HfMnSi (Pnma) by r2SCAN => one-dimensional r.m.s. amplitude of vibration of hafnium atoms at 298 K 0.058 Å, one-dimensional r.m.s. amplitude of vibration of manganese atoms at 298 K 0.064 Å, one-dimensional r.m.s. amplitude of vibration of silicon atoms at 298 K 0.065 Å